First-principles data

## triclinic C₁₂H₁₀Cl₂HgN₂O₄ (P-1), at 1 GPa
DD-PBE0 results
calculated min. direct gap: 4.639 eV

## tetragonal RhCo₂ (P4/nmm), (100) slab, film thickness 5.2 Å
PBEsol+DMFT results
maximum PM-phase persistent d-shell moment: 1.456 μB
instantaneous d-shell moment (maximum over sites): 1.833 μB
quasiparticle mass enhancement: 3.129

## monoclinic Sc₆Sb₃TeSe₂ (C2/m)
r2SCAN meta-GGA results
average Bader charge of Sc: 1.58 e
average Bader charge of Sb: -1.67 e
average Bader charge of Te: -1.40 e
average Bader charge of Se: -1.53 e

## hexagonal ScAl₃ (P6₃/mmc)
r2SCAN meta-GGA results
Δ_SC: 0.066 meV
superconducting London penetration depth: 46 nm
coherence length: 1400 nm
Sommerfeld constant γ including the electron-phonon factor (1 + λ): 5.5 mJ/(K² mol of formula units)
N_↑(E_F) + N_↓(E_F): 0.42 per eV per atom
unscreened plasma frequency: 5.0 eV

## USiSe (I4/mmm)
r2SCAN meta-GGA results
C11: 175 GPa
C12: 47.3 GPa
C13: 56.6 GPa
C33: 110 GPa
C44: 60.8 GPa
C66: 72.3 GPa

## Ba3Zn2O5 (P-1)
r2SCAN meta-GGA results
volume per atom: 17.6 Å^3/atom

## rhombohedral In₂(CN₂)₃ (R-3c), free carriers (electrons)
r2SCAN with spin–orbit coupling results
Seebeck coefficient S at T = 300 K and doping concentration 1e+18 cm⁻³: -485 μV/K
Seebeck coefficient S at T = 300 K and doping concentration 1e+19 cm⁻³: -289 μV/K
Seebeck coefficient S at T = 300 K and doping concentration 1e+20 cm⁻³: -118 μV/K
Seebeck coefficient S at T = 300 K and doping concentration 1e+21 cm⁻³: -30 μV/K

## RbBe2F5 (C2), at 300 K
r2SCAN meta-GGA results
cubic-to-harmonic force ratio in percent at classical thermal displacements: 19

## monoclinic MgSb₂Se₂S₂ (C2/m), (001) slab
r2SCAN meta-GGA results
surface ionization potential: 5.54 eV

## rhombohedral Ga₄Al₂BP₇ (R3m), Cd at the Ga position (site 4 of 4), 1 out of 16
HSE06 hybrid DFT results
remark: doubtful
calculated max. energy gap near E_F: 1.136 eV
total spin moment per cell: 0.000 μB
largest local spin magnetic moment μ_spin: 0.000 μB

## CuIn3As2Te2 (P-4m2)
HSE06 hybrid DFT results
calculated E_gap: 0.50 eV

## hexagonal ordered Ba₀.₈₇₅Ca₀.₁₂₅O (P-6m2)
PBEsol+D3(BJ) results
calculated E_gap: 2.31 eV